First-principles data

compound	symmetry	theory	result
trigonal In₂Li₅Te	No. 156	r2SCAN+rVV10	unit cell volume (8 atoms) 165.7 Å³
cubic TaSi	No. 225	RPBE	unit cell volume (8 atoms) 138.8 Å³
NO2Cl	P21	optB86b-vdW	unit cell volume 141.0 Å³; number of atoms in the cell 8
CsKPdBr4	I-4m2	PBEsol	unit cell volume 527.4 Å³; number of atoms in the cell 14
trigonal Ca₂NCl	No. 164	PBEsol	unit cell volume (Z = 1) 74.88 Å³; volume per atom 18.72 Å³
rhombohedral AgTl₄Na₃I₈	No. 166	r2SCAN+rVV10	unit cell volume (hexagonal axes, Z = 3) 1744 Å³
tetragonal InAgRh₂	No. 123	SCAN+rVV10	unit cell volume (Z = 1) 62.88 Å³
tetragonal Tl₂CaSi₂	No. 99	PBEsol	unit cell volume 142.1 Å³; number of atoms in the cell 5
tetragonal Nb₂Sc₄BaTe₄	No. 123	r2SCAN+rVV10	unit cell volume 301.8 Å³; number of formula units Z 1
hexagonal SnPtLa	No. 187	PET-MAD-S 1.6 (machine-learned potential)	unit cell volume 76.19 Å³; number of atoms in the cell 3; volume per atom 25.40 Å³
tetragonal CuYOSe	No. 129	r2SCAN	unit cell volume 131.0 Å³; number of formula units Z 2; volume per atom 16.37 Å³
ScCo2Ge2	I4/mmm	r2SCAN	unit cell volume (10 atoms) 145.1 Å³
RbAs	Cmcm	PBEsol	unit cell volume 273.9 Å³; number of atoms in the cell 8
triclinic HgMgGe₂As₃P	No. 1	PET-OMAD-S+D3(BJ) (machine-learned potential)	unit cell volume 186.1 Å³; number of formula units Z 1
trigonal Ba₃P₂O₂Te₆	No. 164	MACE-MPA-0 (machine-learned potential)	unit cell volume 450.7 Å³; number of atoms in the cell 13
tetragonal Cu₂HfSi₂	No. 139	r2SCAN	unit cell volume (Z = 2) 140.2 Å³